{"formula": "Fe2Co3Pt", "sg": "P4mm", "xc": "r2SCAN+rVV10", "conventional cell volume (6 atoms) [Å³]": 71.93}
{"formula": "rock salt SnP", "sg": "#225", "xc": "r²SCAN", "cell volume (Z = 4) [Å³]": 171.4}
{"formula": "TaFeNi2", "sg": "P4/mmm", "xc": "r²SCAN", "conventional cell volume [Å³]": 48.56, "number of atoms in the cell": 4}
{"formula": "Mg2Sc2Sn2O9", "sg": "#165", "xc": "HSE", "cell volume V [Å³]": 343.2, "number of formula units Z": 2}
{"formula": "MnVO4", "sg": "Cmmm", "xc": "PET-OMat-S (machine-learned potential)", "unit cell volume [Å³]": 120.5, "number of formula units Z": 2, "volume per atom [Å³]": 10.04}
{"formula": "LaCeCu2Sn2", "sg": "#187", "xc": "r²SCAN", "remark": "doubtful", "cell volume V (12 atoms) [Å³]": 297.4, "volume per atom [Å³]": 24.78}
{"formula": "Mg2CdHgSe4", "sg": "#6", "xc": "r²SCAN", "volume of the unit cell [Å³]": 230.7, "number of formula units Z": 1}
{"formula": "La2Ni4PdSi3", "sg": "#115", "xc": "r²SCAN", "unit-cell volume (Z = 1) [Å³]": 164.1, "volume per atom [Å³]": 16.41}
{"formula": "lizardite-1T (Mg3Si2O5(OH)4)", "xc": "r²SCAN", "cell volume V (Z = 1) [Å³]": 178.4}
{"formula": "AgNbP2", "sg": "#166", "xc": "vdW-DF-C09", "unit cell volume (hexagonal axes, 12 atoms) [Å³]": 201.2}
{"formula": "In3Al3Se2Te4", "sg": "Cm", "xc": "r2SCAN+D3(BJ)", "unit cell volume [Å³]": 769.8, "number of atoms in the cell": 24}
{"formula": "K2PtBr4", "sg": "#123", "xc": "r²SCAN", "unit cell volume (7 atoms) [Å³]": 237.8}
{"formula": "SrC2N2S2", "sg": "#15", "xc": "r²SCAN", "unit cell volume [Å³]": 537.4, "number of atoms in the cell": 28}
{"formula": "Ti2CO", "sg": "P4/mmm", "xc": "WC", "cell volume (4 atoms) [Å³]": 38.94, "volume per atom [Å³]": 9.734}
{"formula": "Pd4Pt2Ge3", "sg": "Amm2", "xc": "HISS", "unit cell volume (Z = 2) [Å³]": 268.9}
{"formula": "Fe5Ni", "sg": "#65", "xc": "r²SCAN", "unit cell volume [Å³]": 139.4, "number of atoms in the cell": 12, "volume per atom [Å³]": 11.62}
{"formula": "ordered Ga0.75Al0.25P", "sg": "#115", "xc": "GGA-PBEsol", "volume of the unit cell (8 atoms) [Å³]": 161.6, "volume per atom [Å³]": 20.21}
{"formula": "Ge2MoO7", "sg": "#5", "xc": "r²SCAN", "unit cell volume (20 atoms) [Å³]": 262.2, "volume per atom [Å³]": 13.11}
{"formula": "Li2PbGeS4", "sg": "#121", "xc": "BEEF-vdW", "unit cell volume (16 atoms) [Å³]": 347.7, "volume per atom [Å³]": 21.73}
{"formula": "α-CF4", "xc": "r2SCAN+rVV10", "volume of the unit cell [Å³]": 237.7, "number of atoms in the cell": 20}
{"formula": "rock salt FeO", "xc": "r²SCAN", "cell volume V [Å³]": 78.20, "number of atoms in the cell": 8}
{"formula": "PdCuZn2", "sg": "#123", "xc": "GGA-PBEsol", "volume of the conventional unit cell [Å³]": 52.39, "number of formula units Z": 1}
{"formula": "Rh3Co2Al5", "sg": "#10", "xc": "PET-OMat-S (machine-learned potential)", "unit cell volume [Å³]": 127.9, "number of atoms in the cell": 10, "volume per atom [Å³]": 12.79}
{"formula": "NaTlSe2", "sg": "P-6m2", "xc": "WC", "cell volume V (Z = 1) [Å³]": 113.0}